Calculated properties

| formula | space group | theory | result | observed |
|---|---|---|---|---|
| Sr$_2$IrGa$_2$ | #12 | r2SCAN | E above hull 29 meV/atom; E$_{coh}$ 3.82 eV per atom; total density of states (TDOS) at E$_F$ 0.54 per eV per atom; unrenormalized Sommerfeld coefficient γ$_0$ 6.40 mJ/(mol K²); mass per unit volume 6.56 g/cm³; heat of formation with spin-orbit effects included -0.531 eV per atom | - |
| CaMgIr$_4$ | #216 | r2SCAN | E above hull 71 meV/atom; E$_{coh}$ 5.75 eV per atom; total density of states (TDOS) at E$_F$ 0.55 per eV per atom; unrenormalized Sommerfeld coefficient γ$_0$ 7.86 mJ/(mol K²); mass per unit volume 13.51 g/cm³; heat of formation with spin-orbit effects included -0.384 eV per atom | - |
| CrN | F-43m | r2SCAN | E above hull 194 meV/atom; E$_{coh}$ 4.81 eV per atom; total density of states (TDOS) at E$_F$ 0.31 per eV per atom; unrenormalized Sommerfeld coefficient γ$_0$ 1.48 mJ/(mol K²); mass per unit volume 5.18 g/cm³ | CrN (NaCl type, Fm-3m): cohesive energy 5.14 eV per atom, density 6.1 g/cm³ (X-ray density, X-ray powder diffraction) |
| Ti5AgGa3 | P63/mcm | r2SCAN | E above hull 71 meV/atom; E$_{coh}$ 4.25 eV per atom; total density of states (TDOS) at E$_F$ 0.64 per eV per atom; unrenormalized Sommerfeld coefficient γ$_0$ 13.50 mJ/(mol K²); mass per unit volume 6.36 g/cm³ | - |
| Sc$_3$ZnO | #221 | r2SCAN | E above hull 0.0 meV/atom; E$_{coh}$ 4.80 eV per atom; total density of states (TDOS) at E$_F$ 0.42 per eV per atom; unrenormalized Sommerfeld coefficient γ$_0$ 5.00 mJ/(mol K²); mass per unit volume 4.37 g/cm³ | - |
| YRh$_6$P$_4$ | #187 | r2SCAN | E above hull 54 meV/atom; E$_{coh}$ 5.55 eV per atom; total density of states (TDOS) at E$_F$ 0.41 per eV per atom; unrenormalized Sommerfeld coefficient γ$_0$ 10.7 mJ/(mol K²); mass per unit volume 8.85 g/cm³ | - |
| CaMg$_3$Pd | #65 | r2SCAN | E above hull 9 meV/atom; E$_{coh}$ 2.65 eV per atom; total density of states (TDOS) at E$_F$ 0.51 per eV per atom; unrenormalized Sommerfeld coefficient γ$_0$ 6.00 mJ/(mol K²); mass per unit volume 3.13 g/cm³ | - |
| Tm2Zn17 | R-3m | r2SCAN | E above hull 0.0 meV/atom; total density of states (TDOS) at E$_F$ 0.21 per eV per atom; unrenormalized Sommerfeld coefficient γ$_0$ 9.3 mJ/(mol K²); mass per unit volume 8.32 g/cm³ | - |
| InIrO$_4$ | #14 | r2SCAN | E above hull 24 meV/atom; E$_{coh}$ 4.70 eV per atom; total density of states (TDOS) at E$_F$ 0.16 per eV per atom; unrenormalized Sommerfeld coefficient γ$_0$ 2.28 mJ/(mol K²); mass per unit volume 8.74 g/cm³; heat of formation with spin-orbit effects included -1.242 eV per atom | - |
| Ba$_3$CrS$_5$ | #193 | r²SCAN+rVV10 | E above hull 48 meV/atom; E$_{coh}$ 4.77 eV per atom; total density of states (TDOS) at E$_F$ 0.06 per eV per atom; unrenormalized Sommerfeld coefficient γ$_0$ 1.35 mJ/(mol K²); mass per unit volume 4.72 g/cm³ | - |
| Pd$_5$RhSe$_{12}$ | #12 | r²SCAN+rVV10 | E above hull 21 meV/atom; E$_{coh}$ 3.70 eV per atom; total density of states (TDOS) at E$_F$ 0.17 per eV per atom; unrenormalized Sommerfeld coefficient γ$_0$ 7.0 mJ/(mol K²); mass per unit volume 7.04 g/cm³ | - |
| YGeSb | #63 | r2SCAN | E above hull 142 meV/atom; E$_{coh}$ 4.31 eV per atom; total density of states (TDOS) at E$_F$ 0.25 per eV per atom; unrenormalized Sommerfeld coefficient γ$_0$ 1.80 mJ/(mol K²); mass per unit volume 6.49 g/cm³; heat of formation with spin-orbit effects included -0.791 eV per atom | - |
| K$_3$PaU$_2$S$_6$ | #12 | r²SCAN+rVV10 | E above hull 17 meV/atom; E$_{coh}$ 5.11 eV per atom; total density of states (TDOS) at E$_F$ 0.40 per eV per atom; unrenormalized Sommerfeld coefficient γ$_0$ 11.3 mJ/(mol K²); mass per unit volume 5.40 g/cm³; heat of formation with spin-orbit effects included -1.759 eV per atom | - |
| Ir$_5$Zn$_2$GeB$_2$ | #127 | r2SCAN | E above hull 37 meV/atom; E$_{coh}$ 5.76 eV per atom; total density of states (TDOS) at E$_F$ 0.12 per eV per atom; unrenormalized Sommerfeld coefficient γ$_0$ 2.7 mJ/(mol K²); mass per unit volume 15.53 g/cm³; heat of formation with spin-orbit effects included -0.255 eV per atom | - |
| CaSnSb | #129 | r²SCAN+rVV10 | E above hull 44 meV/atom; E$_{coh}$ 3.51 eV per atom; total density of states (TDOS) at E$_F$ 0.27 per eV per atom; unrenormalized Sommerfeld coefficient γ$_0$ 1.95 mJ/(mol K²); mass per unit volume 5.06 g/cm³; heat of formation with spin-orbit effects included -0.685 eV per atom | - |
| BaLaAl$_2$Ge | #63 | r2SCAN | E above hull 14 meV/atom; E$_{coh}$ 4.02 eV per atom; total density of states (TDOS) at E$_F$ 0.38 per eV per atom; unrenormalized Sommerfeld coefficient γ$_0$ 4.50 mJ/(mol K²); mass per unit volume 4.71 g/cm³ | - |